| compound | space group | case | method | result |
|---|---|---|---|---|
| Si4GeSn3 | P3m1 | - | DFT-r2SCAN | cell length a 4.166 Å; unit cell dimension c 13.67 Å; density 4.374 g/cm3; mean NN distance 2.506 Å; d_min(Ge–first shell) 2.513 Å; maximum first-shell bond length around germanium 2.671 Å |
| Mn4InSnC2 | P-6m2, no. 187 | recoil-free γ-ray resonance absorption by tin-119 | DFT-r2SCAN | Sn IS vs. CaSnO3 or SnO2 2.24 mm/s; QS(Sn) 1.31 mm/s; electric field gradient (EFG) Vzz at tin nuclei -15.9 ×10²¹ V/m²; Sn-site field-gradient asymmetry parameter 0.00 |
| Rh5Sn3 | Cmmm, no. 65 | - | DFT-r2SCAN | elastic stiffness C44 103 GPa; elastic stiffness C55 84.3 GPa; elastic stiffness C66 83.2 GPa |
| RbLuO2 | R-3m | at 300 K | DFT-r2SCAN | median heat-carrier speed in the most thermally conductive direction 1.9 km/s; median relaxation time of heat-carrying phonons along the highest-κ direction 9.1 ps |
| AuCdSb(100) slab | F-43m, no. 216 | - | RPBE | H adsorption energy (RPBE) 0.29 eV; *OOH adsorption energy ΔE from RPBE 3.906 eV; energy of adsorption of H minus that of OOH using the Hammer–Hansen–Nørskov revised PBE (RPBE) functional -3.61 eV |
| MoTiCN | P2/m, no. 10 | - | HISS | calculated band-gap energy 0.00 eV |
| CaCo2GeAs | I4mm, no. 107 | - | DFT-r2SCAN | magnetization M 0.00 μ_B/atom |
| AgCd2AlO4 | I-42m, no. 121 | - | DFT-r2SCAN | static dielectric constant 12.8 |